{"formula": "K2AcPuO6", "sg": "P21/c", "xc": "r2SCAN", "E_hull [meV/atom]": 0.0, "E_coh [eV/atom]": 5.22, "ρ_calc [g/cm^3]": 6.25, "SOC-corrected formation energy [eV/atom]": -2.737}
{"formula": "BaCu₄P₂", "sg": "No. 166", "xc": "PBEsol", "bulk modulus B [GPa]": 100}
{"formula": "AgHgTeF", "sg": "Pmma", "case": "(111) surface", "xc": "r2SCAN", "E_vac − E_VBM [eV]": 4.92}
{"formula": "CaFe₂SiP", "sg": "No. 107", "xc": "LDA+SOC", "density of states within about 0.2 eV of the Fermi energy [states/eV per atom]": 0.800}
{"formula": "orthorhombic Ru₂Ge₃", "xc": "r2SCAN", "modulus of rigidity [GPa]": 105, "Young's modulus [GPa]": 264}
{"formula": "famatinite Cu₃SbS₄", "sg": "No. 121", "case": "N-on-S substitution (N_S), 12.5% N doping", "xc": "r2SCAN", "density of states within about 0.4 eV of the Fermi energy [states/eV per atom]": 0.401}
{"formula": "TiRh₅", "sg": "No. 65", "case": "(100) surface plane, 5.7 Å thick", "xc": "r2SCAN", "average nearest-neighbor distance ⟨d_NN⟩ [Å]": 2.611, "slab thickness between the outermost nuclei [Å]": 3.714, "minimum distance between any two atoms [Å]": 2.555}
{"formula": "CuNiMnO4", "sg": "Imma", "xc": "Boltzmann equation in r2SCAN+U", "remark": "without scattering by electrons or spins", "maximum-to-minimum directional phonon thermal conductivity ratio at 300 K from r²SCAN+U": 1.86, "smallest eigenvalue of the κ_lat tensor (r2SCAN+U, T = 300 K) [W/m·K]": 5.11, "Tr(κ_ph)/3 at 300 K from the phonon Boltzmann equation at the r2SCAN+U level [W/m·K]": 6.95}
{"formula": "YIrAsO", "sg": "No. 129", "xc": "HSE06", "calculated SOC-corrected band gap [eV]": 0.00}
{"formula": "Sr₃Ta₆Si₄O₂₆", "sg": "No. 189", "case": "Fe-on-Ta substitution (Fe_Ta), in the growth environment that most promotes this defect", "xc": "r2SCAN with HSE06 band edges", "remark": "further charges may be stable", "E_form at the VBM (q = -3) [eV]": 10.40}
{"formula": "C₂₀H₂₂Br₂N₂O₂", "sg": "No. 2", "xc": "r2SCAN+rVV10", "E_hull [meV/atom]": 168, "E_coh [eV/atom]": 4.85, "ρ_calc [g/cm^3]": 1.72}
{"formula": "ilmenite-type MgGeO₃", "sg": "No. 148", "xc": "r2SCAN", "rms displacement of Mg along c at 298 K [Å]": 0.069, "u_rms,⊥c(Mg, 298 K) [Å]": 0.067, "rms displacement of Ge along c at 298 K [Å]": 0.057, "u_rms,⊥c(Ge, 298 K) [Å]": 0.051, "rms displacement of O along c at 298 K [Å]": 0.066, "u_rms,⊥c(O, 298 K) [Å]": 0.063}
{"formula": "Cs₁₀CaSn₁₂", "sg": "No. 217", "xc": "r2SCAN", "volume per atom [Å^3/atom]": 45.4}
{"formula": "RbY(TeO₃)₂", "sg": "No. 62", "xc": "r2SCAN", "dimensionless Fröhlich coupling strength for electrons": 4.82, "electron-polaron binding energy E_b [meV]": 216, "hole Fröhlich coupling constant": 5.02, "E_bind of the hole polaron [meV]": 229, "effective longitudinal optical phonon frequency [meV]": 42}
{"formula": "AgCuPO4", "sg": "I-4", "xc": "r2SCAN", "Ag-projected ⟨ω_ph⟩ [1/cm]": 92, "Cu-projected ⟨ω_ph⟩ [1/cm]": 182, "P-projected ⟨ω_ph⟩ [1/cm]": 610, "O-projected ⟨ω_ph⟩ [1/cm]": 491}
{"formula": "MnFeS2", "sg": "P-4m2", "case": "sheet, 2 layers", "xc": "r2SCAN+D3(BJ)", "density of states within about 0.2 eV of the Fermi energy [states/eV per atom]": 0.892, "spin polarization near E_F [%]": -3.36, "maximum site-projected spin moment [μ_B]": 3.632}
{"formula": "VIr₃", "sg": "No. 221", "case": "+3% strain along [001], no Poisson relaxation", "xc": "SevenNet-l3i5 (machine-learned potential)", "lowest zone-centre optic mode frequency (negative when imaginary) [1/cm]": 70.97}
{"formula": "K2Ga2Sn", "sg": "I4/mmm", "xc": "HSE06", "calculated SOC-corrected band gap [eV]": 0.00}
{"formula": "CeCm(PO4)2", "sg": "I-4m2", "xc": "HSE06", "calculated direct band gap [eV]": 4.56}
{"formula": "TiTa₄W", "sg": "No. 12", "xc": "r2SCAN", "Drude plasma frequency [eV]": 5.22, "square root of the mean-square Fermi velocity [×10⁵ m/s]": 4.00, "λ × ρ_0 [×10⁻¹⁶ Ω m²]": 7.82, "minimum plasma energy ħω_p [eV]": 4.96, "ħω_p (max) [eV]": 5.60, "ρλ product along the best axis [×10⁻¹⁶ Ω m²]": 7.03}
{"formula": "anatase (TiO₂)", "case": "Mg–Nb complex (Mg_Ti–Nb_Ti)", "xc": "HSE06", "remark": "the host may rearrange around Mg_Ti–Nb_Ti(+2); shallow levels aren't counted", "maximum stable defect charge q [e]": 2}
{"formula": "Fe₃PtAs₄", "sg": "No. 6", "xc": "r2SCAN+SOC", "magnetocrystalline anisotropy constant [MJ/m³]": 1.20, "magneto-crystalline anisotropy energy E_MCA [meV per magnetic atom]": 0.31, "anisotropy field [T]": 14, "magnetic hardness parameter √(K/(μ₀M_s²))": 5.85, "BH_max limit [kJ/m³]": 9, "spin magnetization [T]": 0.21}
{"formula": "Na2MgSi5O12", "sg": "P2/c", "case": "Ca on Na's site, site 2f at 0.5 0.46 0.25", "xc": "r2SCAN with HSE06 band edges", "remark": "further charges may be stable", "transition level ε(+1/-1) measured from the VBM [eV]": 5.97, "transition level ε(+1/-1) measured down from the CBM [eV]": 1.03}
{"formula": "CsK3LaBi3S8", "sg": "R32", "xc": "r2SCAN", "modulus of rigidity [GPa]": 19, "Young's modulus [GPa]": 45}